DFT results

RbTlSnTe₂ in #12
functional: r2SCAN+rVV10
shortest Sn–Te distance: 2.81 Å
shortest Tl–Te distance: 3.24 Å
shortest Rb–Te distance: 3.58 Å

Hf2ZnGe2 in C2/m
functional: r2SCAN
shortest Zn–Ge distance: 2.46 Å
shortest Hf–Ge distance: 2.74 Å

SnMnGeO$_{5}$ in C2/c
functional: r2SCAN+U
shortest Ge–O distance: 1.75 Å
shortest Sn–O distance: 2.01 Å
shortest Mn–O distance: 2.06 Å

Hf2CrIn in P4/mmm
functional: r2SCAN
shortest Hf–Cr distance: 2.78 Å
shortest Hf–In distance: 3.06 Å

PtMn$_{3}$ in P-4m2
functional: r2SCAN
shortest Mn–Pt distance: 2.69 Å
minimum Mn–Mn interatomic distance: 2.70 Å

AlCuCsF$_{6}$ in Imma
functional: r2SCAN+U
shortest Al–F distance: 1.79 Å
shortest Cu–F distance: 1.91 Å
shortest Cs–F distance: 3.05 Å

CuBa$_{2}$PoO$_{6}$ in Fm-3m
functional: r2SCAN
shortest Cu–O distance: 2.04 Å
shortest Po–O distance: 2.09 Å
shortest Ba–O distance: 2.92 Å

C$_{4}$H$_{8}$N$_{10}$O$_{2}$ in P-1
functional: r2SCAN+rVV10
shortest H–N distance: 1.02 Å
shortest C–H distance: 1.08 Å
shortest C–O distance: 1.23 Å
minimum N–N interatomic distance: 1.25 Å
shortest C–N distance: 1.30 Å

SnY$_{2}$Cl$_{8}$ in C2/m
functional: r2SCAN+rVV10
shortest Y–Cl distance: 2.66 Å
shortest Sn–Cl distance: 2.79 Å

ZnTm$_{2}$BaO$_{5}$ in Pnma
functional: r2SCAN
shortest Zn–O distance: 1.97 Å
shortest Tm–O distance: 2.25 Å
shortest Ba–O distance: 2.70 Å

cubic Tb$_{2}$O$_{3}$
functional: r2SCAN
shortest Tb–O distance: 2.27 Å

KSb in P2$_{1}$/c
functional: r2SCAN+rVV10
minimum Sb–Sb interatomic distance: 2.85 Å
shortest K–Sb distance: 3.51 Å

MnBi$_{2}$Se$_{4}$ in C2/m
functional: r2SCAN+rVV10
shortest Mn–Se distance: 2.71 Å
shortest Bi–Se distance: 2.83 Å

SnAuSbTe$_{3}$ in P2$_{1}$/m
functional: r2SCAN+rVV10
shortest Au–Te distance: 2.76 Å
shortest Sb–Te distance: 2.90 Å
shortest Au–Sn distance: 3.07 Å

Al$_{3}$NdSrO$_{7}$ in Cmm2
functional: r2SCAN
shortest Al–O distance: 1.73 Å
shortest Nd–O distance: 2.35 Å
shortest Sr–O distance: 2.54 Å

Au$_{3}$Pd$_{4}$Sb$_{2}$ in C2/m
functional: r2SCAN
minimum Au–Au interatomic distance: 2.71 Å
shortest Pd–Sb distance: 2.72 Å
shortest Pd–Au distance: 2.85 Å

RbRhTeO6 in P312
functional: r2SCAN
shortest Te–O distance: 1.94 Å
shortest Rh–O distance: 1.96 Å
shortest Rb–O distance: 2.90 Å

TlCd$_{2}$Ca$_{3}$ in Cmmm
functional: r2SCAN
shortest Ca–Cd distance: 3.30 Å
shortest Ca–Tl distance: 3.31 Å

B2 InPd
functional: r2SCAN
shortest Pd–In distance: 2.83 Å

Al$_{2}$Ni$_{9}$Nb in P4/mmm
functional: r2SCAN
shortest Ni–Al distance: 2.47 Å
minimum Ni–Ni interatomic distance: 2.49 Å
shortest Nb–Ni distance: 2.53 Å

BeFrPO$_{4}$ in Pnma
functional: r2SCAN
shortest P–O distance: 1.53 Å
shortest Be–O distance: 1.61 Å
shortest Fr–O distance: 3.16 Å

C$_{14}$H$_{12}$N$_{2}$S$_{4}$ in P2$_{1}$/c
functional: r2SCAN+rVV10
shortest C–H distance: 1.08 Å
shortest C–N distance: 1.31 Å
minimum C–C interatomic distance: 1.36 Å
shortest C–S distance: 1.71 Å

PaLiCsSe$_{3}$ in Cmcm
functional: r2SCAN+rVV10
shortest Li–Se distance: 2.53 Å
shortest Pa–Se distance: 2.87 Å
shortest Cs–Se distance: 3.62 Å

LaLi$_{2}$KBr$_{6}$ in R3
functional: r2SCAN+rVV10
shortest Li–Br distance: 2.67 Å
shortest La–Br distance: 2.96 Å
shortest K–Br distance: 3.15 Å

HoCrO4 in I4122
functional: r2SCAN+U
shortest Cr–O distance: 1.69 Å
shortest Ho–O distance: 2.29 Å

HfPd3Au2 in Cmmm
functional: r2SCAN
shortest Hf–Pd distance: 2.81 Å
shortest Pd–Au distance: 2.81 Å

TiS$_{5}$ in Cmcm
functional: r2SCAN+rVV10
minimum S–S interatomic distance: 2.06 Å
shortest Ti–S distance: 2.45 Å

BiNa$_{2}$AsSe$_{4}$ in P2/m
functional: r2SCAN+rVV10
shortest As–Se distance: 2.75 Å
shortest Bi–Se distance: 2.91 Å
shortest Na–Se distance: 2.92 Å

Pt6Cu5As in Immm
functional: r2SCAN
shortest Pt–Cu distance: 2.54 Å
shortest Pt–As distance: 2.57 Å

GaY$_{6}$As$_{2}$ in P-62m
functional: r2SCAN+rVV10
shortest Y–Ga distance: 2.91 Å
shortest Y–As distance: 2.99 Å

V$_{7}$Na$_{5}$O$_{14}$ in P1
functional: r2SCAN+U
shortest V–O distance: 1.85 Å
shortest Na–O distance: 2.32 Å

La2PmCuS5 in Cmc21
functional: r2SCAN
shortest Cu–S distance: 2.28 Å
shortest Pm–S distance: 2.75 Å
shortest La–S distance: 2.94 Å